La2GeI2 in #166, oxygen incorporated on the iodine sublattice by r2SCAN+rVV10 with HSE06 band edges -> charge-state transition level (0/-1) referenced to the VBM 0.05 eV, charge-state transition level (0/-1) under the CBM 0.65 eV